First-principles data

At the LDA level, triclinic LiSe3S5 in P1 shows a mean atomic volume of 20.4 Å3/atom.

At the r²SCAN+rVV10 level, hexagonal Sr6RhSb2 in P-62m shows a mean atomic volume of 34.6 Å3/atom.

According to r²SCAN+rVV10, orthorhombic Ba3PdO4 in Pmmm has a mass density of 6.64 g/cm^3, an energy above the convex hull of competing phases of 0 meV per atom and an E_coh of 5.22 eV per atom.

At the rVV10 level, triclinic CH3N3O2S in P-1 (+3% uniaxial strain parallel to [001]) shows an elastic strain energy of 0.221 meV per atom and an applied uniaxial stress (σ > 0 for tension) of 0.191 GPa.

According to r²SCAN, tetragonal Zr2AuAl in P4/mmm has a g(E_F) of 0.82 per eV per atom.

At the DD-r²SCANH with spin-orbit coupling level, SrSiF6 in R-3m shows a DD-r²SCANH direct–fundamental gap difference E_g,dir − E_g of 0.00 eV.

According to PBEsol, orthorhombic Hf2N2Se in Immm has a lowest Γ-point phonon frequency excluding acoustic modes (imaginary reported as negative) of 47.26 cm-1, an average ε_∞ of 8.551, an average lattice thermal conductivity at 300 K of 9.773 W/m·K, a Tr(κ_L)/3 at 300 K with zero isotopic mass variance of 9.924 W/m·K and an isotropically averaged refractive index n(λ → ∞) of 2.924.

At the r²SCAN level, a tetragonal TiIn2(105) slab in I4_1/amd shows an E_vac − E_F of 4.12 eV.

According to r²SCAN, rhombohedral Y2ScFe9 in R-3m has a B_0 of 113 GPa.

At the r²SCAN level, cubic Y3MgN in Pm-3m shows a partial DOS of Y 4d states at E_F per eV and Y atom of 1.02 and a partial DOS of N 2p states at E_F per eV and N atom of 0.021.

According to r²SCAN, a tetragonal TiIr2In(110) slab in P4/mmm (10.5 Å thick film) has a density of electronic states g(E) within roughly 0.2 eV on either side of the Fermi level of 0.558 states/eV per atom.

At the r²SCAN level, monoclinic Ag8Ga3 in C2/m shows an imaginary part of the dielectric constant due to interband transitions at 3 eV of 6.7 and an imaginary part of the dielectric constant due to interband transitions at 5 eV of 3.7.

According to EAM (force field), CoAg2 in I4/mmm (remark: without LO-TO splitting) has an ω_max(Γ) of 212 cm-1.

At the r²SCAN with HSE06 band edges level, the point defect N(i) in monoclinic Al7BN8 in Cm (remark: further charges may be stable) shows a (−3/−1) CTL above the VBM of 3.56 eV and a (−3/−1) CTL below the CBM of 1.53 eV.

At the r²SCAN level, La5Ir2AuIn2 in P4/mbm shows a partial DOS of La 5d states at E_F per eV and La atom of 0.66, a partial DOS of La 4f states at E_F per eV and La atom of 0.085, a partial DOS of Ir 5d states at E_F per eV and Ir atom of 0.19, a partial DOS of Au 5d states at E_F per eV and Au atom of 0.049, a partial DOS of In 5s states at E_F per eV and In atom of 0.043 and a partial DOS of In 5p states at E_F per eV and In atom of 0.43.

At the r²SCAN + SOC level, tetragonal KBaTaO4 in I4mm shows a spin splitting ΔE_VB of 0.00 meV and a conduction-band spin splitting Δ_c of 0.00 meV.

At the r²SCAN+rVV10 level, monoclinic Ba2HfSe4 in P2_1/m shows a distance between the nearest hafnium and selenium atoms of 2.48 Å and a distance between the nearest barium and selenium atoms of 3.25 Å.

At the r²SCAN + SOC level, tetragonal LaBiOS2 shows a spin splitting ΔE_VB of 0.00 meV, a valence-band spin-splitting strength α_v of 0.00 eV Å, a conduction-band spin splitting Δ_c of 0.00 meV and a CB spin-splitting coefficient α of 0.00 eV Å.

At the r²SCAN level, trigonal ordered Sc0.8Al0.2N in P3m1 shows a mass density of 4.03 g/cm^3, an energy above the convex hull of competing phases of 135 meV per atom and an E_coh of 6.30 eV per atom.

At the r²SCAN level, orthorhombic ordered Ba0.5Ca0.5Au in Amm2 shows a ratio of absorption cross-section to particle volume for a small sphere suspended in water at wavelengths of 400 to 700 nm of 30 μm²/μm³ and a ratio of absorption cross-section to particle volume for a small sphere suspended in water at wavelengths of 700 to 1350 nm of 9.5 μm²/μm³.

At the optB88-vdW level, rhombohedral Ge7STe6 in R-3m (remark: doubtful: it includes the strain energy of another functional's geometry) shows an E_form of -0.11 eV per atom.

According to r²SCAN, a hole trapped by its own lattice distortion in orthorhombic TiSn3O8 in Immm has an E_ST of 0.26 eV, a height of the level above the top of the valence band of 1.34 eV, a distortion energy E_dist of 1.08 eV and a hopping barrier of 0.26 eV.

At the r²SCAN+rVV10 level, cubic ScS (100) on cubic TaC (100), fit 2 shows a W_sep of 1.13 J/m2, a shortest nearest-neighbor distance across the interface of 2.34 Å and a work function difference (ScS minus TaC) of -0.874 eV.

According to PBEsol, cubic ScPtPdIn in F-43m ((111) plane strained biaxially by -1.2%) has a lowest Γ-point phonon frequency excluding acoustic modes (imaginary reported as negative) of 81.61 cm-1.